DFT results

| formula | symmetry | system | functional | remark | result |
|---|---|---|---|---|---|
| Ru5AuAl6 | Immm | - | DFT (r2SCAN) | - | density of states at the Fermi level with spin-orbit coupling 0.32 per eV per atom |
| Cs3SbO3 | P213 | - | r2SCAN and r2SCAN+rVV10 | signs depend on the cell's orientation | Pockels tensor component r41 -0.10 pm/V |
| Mg3Pd4In (101) | I4/mmm | Mg termination above Pd, Mg, Pd and In | DFT (r2SCAN) | - | work function 3.65 eV |
| Ti3V2W(PO4)6 | R3 | - | r2SCAN+U | - | single-crystal elastic constant C15 -1.9 GPa |
| MoIr3Mn2 | C2/m | - | DFT (PBEsol) | not the ground state | polycrystalline longitudinal sound velocity 5.248 km/s; transverse elastic wave velocity in the polycrystal 3.095 km/s; Debye temperature derived from elastic moduli 430.5 K |
| PtAu5Zn8 | I-4 | - | DFT (r2SCAN) | - | calculated band-gap energy 0.00 eV |
| TiTa3B4 | Cm | - | DFT (r2SCAN) | - | shear modulus G 223 GPa; Young's modulus (Y) 528 GPa |
| FeCoPdPt | I-4m2 | - | DFT (r2SCAN) | - | per-atom electron population of the occupied Fe(3d) states 6.5; centroid of the occupied Fe 3d PDOS (EF = 0) -3.62 eV; per-atom electron population of the occupied Co(3d) states 7.7; centroid of the occupied Co 3d PDOS (EF = 0) -2.52 eV; per-atom electron population of the occupied Pd(4d) states 9.3; centroid of the occupied Pd 4d PDOS (EF = 0) -3.53 eV |